When copper vanadium oxide (CuV₂O₆) (P1̄) is calculated with SevenNet-l3i5 (machine-learned potential) (remark: doubtful: the cell's symmetry or starting geometry may have kept it from a lower structure), the unit-cell volume is 121.8 Å³ and the number of formula units Z is 1.